r2SCAN meta-GGA gives monoclinic BaPdZrS3 in #11 a L* (CIELAB colour) of 63, an a* of -2, a CIELAB yellow-blue coordinate b* of 2 and a CIE 1976 a,b chroma of 2.